Calculated properties

With r²SCAN+U, we obtain for CaFeO(AsO4) (P-1) a density of 4.29 g/cm³ and an energy above competing phases of 12 meV/atom.

Calculations on trigonal TiNb2V2N5 (titanium niobium vanadium nitride) (No. 156) with DFT (r2SCAN) yield a density of 6.931 g/cm³, a mean distance to the nearest neighbour of 2.123 Å, a lattice constant a of 2.861 Å, a lattice constant c of 13.71 Å and a mean distance from the V site to its 6 nearest neighbours of 2.094 Å.

With r²SCAN+rVV10, we obtain for glassy ZnO-HfO2-In2O3-GeO2 (20.7 mol% HfO2, 12 mol% GeO2 and 8.7 mol% In2O3, balance ZnO) (remark: a learned potential made the glass) a density of 6.568 g/cm³, a Young's modulus of 94.175 GPa, a mean coordination of the cations of 4.873, a mean bond length of 2.029 Å and a formation energy of -2.123 eV/atom.

With DFT (r2SCAN), we obtain for Au2RhIn (P4/mmm) a density of 14.77 g/cm³, an energy above competing phases of 111 meV/atom, a cohesive energy of 3.82 eV/atom and a states at Fermi level of 0.43 per eV per atom.

With DFT (PBEsol), we obtain for tetragonal CoZn3Te4 (cobalt zinc telluride) (No. 111) a density of 5.908 g/cm³, a mean distance to the nearest neighbour of 2.556 Å, a lattice constant a of 6.008 Å, a lattice constant c of 5.960 Å and a mean distance from the Co site to its 4 nearest neighbours of 2.517 Å.

With r²SCAN+rVV10, we obtain for monoclinic BiMg2Se3F (No. 13) (ISPIN = 1) a density of 5.68 g/cm³ and a cohesive energy of 3.72 eV/atom.

Calculations on orthorhombic CuPO3 (No. 28) with DFT (r2SCAN) yield a density of 3.08 g/cm³, an energy above competing phases of 133 meV/atom and a cohesive energy of 4.80 eV/atom.

Calculations on glassy Ga0.2Ge0.5S0.3 with r²SCAN+rVV10 (remark: a learned potential made the glass) yield a density of 4.40 g/cm³.

With r²SCAN+rVV10, we obtain for glassy SiO2-CaO-Al2O3 (20.4 mol% CaO and 7.5 mol% Al2O3, balance SiO2) (remark: a learned potential made the glass) a density of 2.520 g/cm³, a Young's modulus of 67.900 GPa, a mean coordination of the cations of 4.318, a mean bond length of 1.836 Å and a formation energy of -3.079 eV/atom.

Calculations on tetragonal Ca2Pd7ZnP3 (calcium palladium zinc phosphide) (No. 119) with DFT (r2SCAN) yield a density of 7.53 g/cm³, an energy above competing phases of -12 meV/atom, a cohesive energy of 4.26 eV/atom and a states at Fermi level of 0.32 per eV per atom.

With r²SCAN+U+rVV10, we obtain for monoclinic VN2O7 (No. 14) a density of 2.47 g/cm³ and an energy above competing phases of 19 meV/atom.

Calculations on tetragonal CeCuSb2 (cerium copper antimonide) (No. 129) with DFT (r2SCAN) yield a density of 7.65 g/cm³.

With DFT (PBEsol), we obtain for cubic Mg-Au-Cd compound MgAuCd (No. 216) a density of 8.43 g/cm³, an energy above competing phases of 96 meV/atom and a states at Fermi level of 0.43 per eV per atom.

With DFT (r2SCAN), we obtain for monoclinic CrAgGe2 (chromium silver germanide) (No. 12) a density of 7.60 g/cm³, an energy above competing phases of 76 meV/atom, a cohesive energy of 3.46 eV/atom and a states at Fermi level of 0.21 per eV per atom.

With DFT (r2SCAN), we obtain for Rb3Fe2GaO6 (P2221) a density of 4.44 g/cm³, an energy above competing phases of 10 meV/atom and a cohesive energy of 4.48 eV/atom.

Calculations on amorphous Si90La10 oxide with r²SCAN+rVV10 (remark: a learned potential made the glass) yield a density of 2.691 g/cm³, a Young's modulus of 64.903 GPa, a mean coordination of the cations of 4.167, a mean bond length of 1.735 Å and a formation energy of -3.043 eV/atom.

With DFT (r2SCAN), we obtain for rhombohedral HfW6O12 (hafnium tungsten oxide) (No. 148) a density of 10.37 g/cm³, an energy above competing phases of 126 meV/atom and a cohesive energy of 6.78 eV/atom.

With r²SCAN+rVV10, we obtain for glassy Se72Ge16In12 (remark: a learned potential made the glass) a density of 4.59 g/cm³.

Calculations on orthorhombic ZrSn3O8 (zirconium tin oxide) (No. 31) with DFT (r2SCAN) yield a density of 6.48 g/cm³, an energy above competing phases of 18 meV/atom and a cohesive energy of 5.50 eV/atom.

Calculations on monoclinic Bi2S5 (bismuth sulfide) (No. 4) with r²SCAN+rVV10 yield a density of 5.32 g/cm³, an energy above competing phases of 27 meV/atom and a cohesive energy of 3.22 eV/atom.

With DFT (r2SCAN), we obtain for trigonal Cu2CoAlO4 (copper cobalt aluminum oxide) (No. 164) a density of 5.85 g/cm³, an energy above competing phases of 0 meV/atom and a cohesive energy of 5.13 eV/atom.

With DFT (r2SCAN), we obtain for tetragonal Ba2VO4 (barium vanadium oxide) (No. 139) a density of 6.11 g/cm³, an energy above competing phases of 29 meV/atom and a cohesive energy of 5.83 eV/atom.

Calculations on trigonal TiAt2 (No. 164) with r²SCAN+rVV10 yield a density of 7.17 g/cm³ and a formation energy with spin-orbit coupling of -0.498 eV/atom.

With DFT (r2SCAN), we obtain for orthorhombic Sc7Ru2Te2 (scandium ruthenium telluride) (No. 44) a density of 5.30 g/cm³, an energy above competing phases of 21 meV/atom, a cohesive energy of 4.87 eV/atom and a states at Fermi level of 0.54 per eV per atom.